First-principles data

## orthorhombic Al8Sr3 (Immm)
r²SCAN results
spectral width of the hyperbolic region: 0.14 eV
chroma: 2
L* value: 80
redness (a*): -2
CIELAB b*: -1
minimum plasma energy over polarizations: 1.65 eV

## Sn substituting for Al or Ga at the Al0.5Ga0.5As/GaAs(001) interface, areal density 1.56 × 10¹⁴ cm⁻²
r²SCAN results
E_rel (Al site, Al0.5Ga0.5As interior, main interface site = 0): 0.08 eV
E_rel (Ga site, Al0.5Ga0.5As interior, main interface site = 0): -0.03 eV

## monoclinic OsSbSe (P21/c), holes
r²SCAN + SOC results
remark: The undoped crystal's own electrons and holes change the coefficient by 10 μV/K or more up to 10¹⁸ per cm³ at 900 K, and the second set's often at heavier doping and lower temperature too. Those values hang on the gap, and on giving electrons and holes the same relaxation time. r2SCAN usually makes a gap too narrow. HSE06 gives these bands a gap of 1.63 eV
Seebeck coefficient S at T = 900 K and doping concentration 1e+18 cm⁻³: 464 μV K⁻¹
Seebeck coefficient S at T = 900 K and doping concentration 1e+19 cm⁻³: 570 μV K⁻¹
Seebeck coefficient S at T = 900 K and doping concentration 1e+20 cm⁻³: 379 μV K⁻¹
Seebeck coefficient S at T = 900 K and doping concentration 1e+21 cm⁻³: 183 μV K⁻¹

## tetragonal Cu4YSi3 (P4/mmm), spin-orbit: if heavy
r²SCAN results
electron-phonon resistivity at 300 K along the direction of highest conductivity: 8.17 μΩ·cm
ratio of the resistivity along the least conductive direction to that along the most conductive: 1.37
phonon-limited resistivity at 77 K from the Ziman formula (r2SCAN, including any spin-orbit correction): 1.22 μΩ·cm
temperature coefficient of the phonon-limited resistivity at 300 K (r2SCAN, with any spin-orbit correction): 0.383 % per K
electron Drude lifetime τD at T = 300 K from r2SCAN, with spin–orbit correction if any: 15.0 fs
ωp (r2SCAN + SOC correction, if any): 6.03 eV

## LaCrIrO6 (P-31c)
r²SCAN+U results
electron DOS effective mass: 5.1 m0
effective conduction band density of states (300 K): 2.9e+20 cm⁻³
E(next same-spin CB) − E(lowest CB): 0.24 eV
hole effective mass: 2.0 m0
valence-band density-of-states effective mass: 3.0 m0
effective density of states for holes at T = 300 K: 1.3e+20 cm⁻³

## Cu2MgSiSe3S (Cm), Al on Mg's site
DD-RSH-CAM results
trap level Et − Ev (+/0): 2.48 eV
trap depth Ec − Et (+/0): 0.38 eV
trap level Et − Ev (0/−): 2.84 eV
trap depth Ec − Et (0/−): 0.01 eV

## B33Fe62Ni5 glass
r²SCAN results
remark: a learned potential made the glass
harmonic lattice specific heat CV at 500 K: 0.557 J/(g K)
harmonic lattice specific heat CV at 600 K: 0.571 J/(g K)

## TaW2MoS8 (P1)
r²SCAN+D3(BJ) results
DOS within ~0.4 eV of EF: 0.237 states/eV per atom

## monoclinic HgFr2Po2 (C2/m)
r²SCAN+rVV10 results
average volume per atom: 51.4 Å^3/atom

## Mg2Ag9Ga (P4/mmm)
r²SCAN results
shortest Ag–Ag distance: 2.87 Å
first-neighbor distance r(Ag–Ga): 2.87 Å
first-neighbor distance r(Mg–Ag): 2.90 Å

## orthorhombic BiY5Te4 (Immm)
r²SCAN+rVV10 results
main component Vzz of the EFG tensor at Bi: -2.03 ×10²¹ V/m²
ηQ(Bi): 0.53
absolute value of the nuclear quadrupole coupling constant of bismuth: 20.7 MHz
highest zero-field quadrupole resonance frequency of the Bi nuclei: 3.37 MHz

## tetragonal SnMgK2S4 (I-4), (100)-oriented surface
r²SCAN results
surface energy per unit area: 0.42 J m⁻²